DFT results

| Formula | Symmetry | Case | Theory | Remark | γ_surf [J/m²] |
|---|---|---|---|---|---|
| α-bismuth selenide | - | (0001) facet | r²SCAN+rVV10 | - | 0.15 |
| Zr3AlC | Cmcm | (011) surface, ending in Zr over Zr, Zr and Al2C2 | r2SCAN | - | 1.85 |
| ruthenium (Ru) | - | (0001) facet, top layer Ru, then Ru | r2SCAN | - | 2.84 |
| As2Te | P-3m1 | (0001) facet | r²SCAN+rVV10 | - | 0.22 |
| NbMo | P4/nmm | (100) facet, 4.5 Å thick film | r2SCAN | - | 2.65 |
| L10 NiPt | P4/mmm | (001) facet | r²SCAN+rVV10 | - | 2.77 |
| GdBiCr2O6 | Pmn21 | (001) facet | r2SCAN | - | 1.43 |
| AgGa(SeO4)2 | C2/m | (001) facet | r2SCAN | may be polar | 0.93 |
| Sr9Pb3O2 | P-3m1 | (01-11) facet | r2SCAN | perhaps lowered by a distortion | 0.62 |
| Ca5Ge3 | I4/mcm | (001) facet, top layer half a layer of Ge, then 2 Ca | r2SCAN | - | 0.89 |
| FeIn(BO3)2 | R-3 | (01-12) facet, top layer half a layer of B2O2, then 2 O | r²SCAN+U | - | 1.06 |
| Fe3Co4Al | Im-3m | (100) surface | r2SCAN | - | 2.94 |
| MgZn2BeTe4 | I-4 | (103) facet | r2SCAN | - | 0.44 |
| ThZrO4 | P21 | (11-1) facet | r2SCAN | may be polar | 1.30 |
| MnNi6As | Fm-3m | (100) facet | r²SCAN+rVV10 | - | 2.42 |
| ZrTaB4 | P6/mmm | (10-13) facet | r2SCAN | - | 2.66 |